Calculated properties

Y₂W₄Al₃C₃ i-MAX phase | r2SCAN | mean Bader charge (Y): 1.61 e | mean Bader charge (W): 0.33 e | mean Bader charge (Al): 0.17 e | mean Bader charge (C): -1.68 e
SrMg2O3 (space group Immm), on the lattice of BaMg2O3 | HSE06 | calculated smallest direct gap: 4.534 eV | hole mass (harmonic mean over directions): 0.911 m_e
CsPuSnF₆ (space group P1) | HSE06 | calculated least direct gap: 3.74 eV
Sc₅Si₆ (space group Cmmm) | r2SCAN | mean energy of a set of vacancies: 0.94 eV
Rh₃B₂ (space group Fdd2) | r2SCAN | plasma frequency: 4.90 eV | rms Fermi velocity: 4.82 ×10⁵ m/s | resistivity times mean free path: 10.4 ×10⁻¹⁶ Ω m² | lowest plasma frequency: 4.20 eV | highest plasma frequency: 5.39 eV | resistivity times mean free path along best axis: 9.59 ×10⁻¹⁶ Ω m²
Cs2KAlH6 (space group Fm-3m) | r2SCAN with spin–orbit coupling | valence spin splitting: 0.00 meV | valence spin splitting coefficient α: 0.00 eV Å | conduction spin splitting: 0.00 meV | conduction spin splitting coefficient α: 0.00 eV Å
Sc₃Ni₃Zn (space group Cmcm) | r2SCAN | interband ε2 (3 eV): 13 | interband ε2 (5 eV): 6.3
CsGaS₂-mC16, p-type carriers | r2SCAN with spin–orbit coupling | Seebeck coefficient at 600 K (doping 1e+18 per cm³): 754 μV/K | Seebeck coefficient at 600 K (doping 1e+19 per cm³): 556 μV/K | Seebeck coefficient at 600 K (doping 1e+20 per cm³): 358 μV/K | Seebeck coefficient at 600 K (doping 1e+21 per cm³): 172 μV/K